CaMnO2 in Pmmn, no. 59 | r²SCAN+U | conduction-band density-of-states effective mass: 0.38 m_e | 300 K effective density of conduction-band states NC: 5.9e+18 cm^-3 | energy separation to the next conduction band of the same spin: 0.43 eV | hole effective mass mh*: 4.6 m_e | DOS effective mass m*_DOS (holes): 9.3 m_e | effective density of states in the valence band at room temperature: 7.1e+20 cm^-3
Ba2Pd2Ga3 in C2/m | DFT (r2SCAN) | minimum palladium–gallium bond distance d_min: 2.57 Å | minimum barium–palladium bond distance d_min: 3.25 Å
ZrTaCu2Ge4 in P4mm, no. 99 | DFT (r2SCAN) | Re(ε) at 633 nm: 2.9 | ε″(633 nm): 29
Bi(0001)–1L-PdSe2 interface | r²SCAN+rVV10 | work of separation without relaxation: 0.415 J/m² | height of the monolayer above the substrate surface: 2.658 Å | WF of the contact: 4.231 eV | shift of the vacuum level caused by the 2D overlayer: 0.328 eV